Calculated properties

BaSrTi2O6 in Fm-3m by DFT-PBEsol => volume of the unit cell 487.7 Å³, number of atoms in the cell 40
zirconium rhenium sulfide ZrReS4 in C2/m by rVV10 => volume of the unit cell 493.6 Å³, number of formula units Z 4